CaHf4Ir5 [P4/mmm]
functional: r2SCAN
energy above the convex hull: 45 meV/atom
cohesion energy: 7.21 eV per atom
DOS at EF: 0.58 per eV per atom
unenhanced Sommerfeld coefficient γ: 13.6 mJ/(mol K²)
ρ_calc: 15.7 g cm⁻³
energy of formation including the spin-orbit interaction: -0.894 eV per atom

InSn3Se4 [P4/mmm]
functional: r2SCAN+rVV10
energy above the convex hull: 65 meV/atom
cohesion energy: 3.44 eV per atom
DOS at EF: 0.17 per eV per atom
unenhanced Sommerfeld coefficient γ: 3.12 mJ/(mol K²)
ρ_calc: 6.20 g cm⁻³
energy of formation including the spin-orbit interaction: -0.448 eV per atom

Ti2Cu3Al [P63/mmc, no. 194]
functional: r2SCAN
energy above the convex hull: 0.0 meV/atom
cohesion energy: 4.38 eV per atom
DOS at EF: 0.56 per eV per atom
unenhanced Sommerfeld coefficient γ: 7.98 mJ/(mol K²)
ρ_calc: 6.24 g cm⁻³

YHfSi [P4/nmm, no. 129]
functional: r2SCAN
energy above the convex hull: 67 meV/atom
cohesion energy: 5.73 eV per atom
DOS at EF: 0.59 per eV per atom
unenhanced Sommerfeld coefficient γ: 4.17 mJ/(mol K²)
ρ_calc: 7.29 g cm⁻³
energy of formation including the spin-orbit interaction: -0.676 eV per atom

MoNi4Ru [C2/m]
functional: r2SCAN
energy above the convex hull: 66 meV/atom
cohesion energy: 5.06 eV per atom
DOS at EF: 1.00 per eV per atom
unenhanced Sommerfeld coefficient γ: 14.10 mJ/(mol K²)
ρ_calc: 10.16 g cm⁻³

La3HfPd12 [P4/mmm]
functional: r2SCAN
energy above the convex hull: 6 meV/atom
cohesion energy: 5.04 eV per atom
DOS at EF: 0.21 per eV per atom
unenhanced Sommerfeld coefficient γ: 8.0 mJ/(mol K²)
ρ_calc: 10.9 g cm⁻³
energy of formation including the spin-orbit interaction: -0.826 eV per atom

EuLuS2 [R-3m, no. 166]
functional: r2SCAN
energy above the convex hull: 0.0 meV/atom
cohesion energy: 5.40 eV per atom
DOS at EF: 0.35 per eV per atom
unenhanced Sommerfeld coefficient γ: 3.32 mJ/(mol K²)
ρ_calc: 7.44 g cm⁻³

Ca6Au5Zn [Immm, no. 71]
functional: r2SCAN
energy above the convex hull: 50 meV/atom
cohesion energy: 3.30 eV per atom
DOS at EF: 0.69 per eV per atom
unenhanced Sommerfeld coefficient γ: 19.4 mJ/(mol K²)
ρ_calc: 7.59 g cm⁻³
energy of formation including the spin-orbit interaction: -0.723 eV per atom

L10 PdZn [P4/mmm]
functional: r2SCAN
energy above the convex hull: 0.0 meV/atom
cohesion energy: 3.38 eV per atom
DOS at EF: 0.20 per eV per atom
unenhanced Sommerfeld coefficient γ: 0.96 mJ/(mol K²)
ρ_calc: 10.25 g cm⁻³

Ba2Ag12Sb7 [P-3]
functional: r2SCAN
energy above the convex hull: 60 meV/atom
cohesion energy: 2.90 eV per atom
DOS at EF: 0.34 per eV per atom
unenhanced Sommerfeld coefficient γ: 16.8 mJ/(mol K²)
ρ_calc: 8.02 g cm⁻³
energy of formation including the spin-orbit interaction: -0.218 eV per atom

Sr4Ir2Zn3 [C2/m, no. 12]
functional: r2SCAN
energy above the convex hull: 54 meV/atom
cohesion energy: 3.16 eV per atom
DOS at EF: 0.52 per eV per atom
unenhanced Sommerfeld coefficient γ: 11.07 mJ/(mol K²)
ρ_calc: 6.40 g cm⁻³
energy of formation including the spin-orbit interaction: -0.278 eV per atom

Mn3FeIr12 [P4/mmm, no. 123]
functional: r2SCAN
energy above the convex hull: 25 meV/atom
cohesion energy: 6.43 eV per atom
DOS at EF: 0.89 per eV per atom
unenhanced Sommerfeld coefficient γ: 33.8 mJ/(mol K²)
ρ_calc: 18.87 g cm⁻³
energy of formation including the spin-orbit interaction: -0.203 eV per atom